First-principles data

At the r2SCAN+U level, orthorhombic Ag2FeF5 (Immm) shows a shear modulus μ of 20.9 GPa, a Young's modulus (Y) of 56.8 GPa, a Poisson's ratio ν of 0.36, a density of 5.53 g/cm³, a bulk modulus of 59.2 GPa and an elastic anisotropy (universal index) of 2.5. At the r2SCAN+rVV10 level, TiNiSb (F-43m) shows a shear modulus μ of 68 GPa and a Young's modulus (Y) of 176 GPa.